DFT results

- CaHF (F-43m): r²SCAN shifted to the HSE06 gap optical absorption edge at 10 μm⁻¹ (direct transitions only) 6.62 eV, α at 589 nm (direct transitions only) 0.00 per μm, photovoltaic efficiency limit of a 0.5 μm film from direct optical transitions 0.0 %
- Zn3BeSe4 (P-43m): r²SCAN shifted to the HSE06 gap optical absorption edge at 10 μm⁻¹ (direct transitions only) 4.12 eV, α at 589 nm (direct transitions only) 0.00 per μm, photovoltaic efficiency limit of a 0.5 μm film from direct optical transitions 4.3 %